Computed values

Q: What does vdW-DF-cx give for trigonal cesium hexafluoromanganate(IV) (P-3m1, no. 164) (-1% equibiaxial strain in (0001))?
A: The magnetic moment is 0.33 μB/atom.

Task: estimate the DFT-LDA result for cubic chromium monosilicide (P213, no. 198).
Answer: magnetic moment 0.00 μB/atom

Q: What does r2SCAN meta-GGA give for monoclinic Sr2TiIrO6 (C2/m, no. 12)?
A: The magnetic moment is 0.10 μB/atom.

Task: estimate the HSE06+D3 result for BeTe (F-43m).
Answer: magnetic moment 0.00 μB/atom

Task: estimate the HSE06 hybrid DFT result for monoclinic Ba5SnMo4O18 (C2, no. 5).
Answer: magnetic moment 0.00 μB/atom

Q: What does r2SCAN meta-GGA give for tetragonal strontium chromate (I41/a, no. 88)?
A: The magnetic moment is 0.00 μB/atom.

Task: estimate the r²SCAN+U result for tetragonal SrCoF4 (I41/a, no. 88).
Answer: magnetic moment 0.00 μB/atom

Task: estimate the r²SCAN+rVV10 result for Hf2P (P-62m).
Answer: magnetic moment 0.00 μB/atom

Task: estimate the r²SCAN+rVV10 result for monoclinic Ge3TeSe2 (C2/m, no. 12).
Answer: magnetic moment 0.00 μB/atom

Task: estimate the r2SCAN meta-GGA result for monoclinic Sc5HfC4 (C2/m, no. 12).
Answer: magnetic moment 0.11 μB/atom

Task: estimate the r2SCAN meta-GGA result for monoclinic Bi2ZnSnO8 (C2/c, no. 15).
Answer: magnetic moment 0.00 μB/atom

Task: estimate the r2SCAN meta-GGA result for monoclinic BaGe(AsO4)2 (C2/m, no. 12).
Answer: magnetic moment 0.00 μB/atom

Q: What does HISS give for orthorhombic Gd9ZnGa2 (Cmmm, no. 65)?
A: The magnetic moment is 6.06 μB/atom.

Task: estimate the r²SCAN+U+rVV10 result for KAg2VBr6 (P1).
Answer: magnetic moment 0.20 μB/atom

Q: What does r2SCAN meta-GGA give for tetragonal Ba3RuOH6 (P4/mbm, no. 127)?
A: The magnetic moment is 0.00 μB/atom.

Q: What does r²SCAN+rVV10 give for cubic Ac3BiO (Pm-3m, no. 221)?
A: The magnetic moment is 0.00 μB/atom.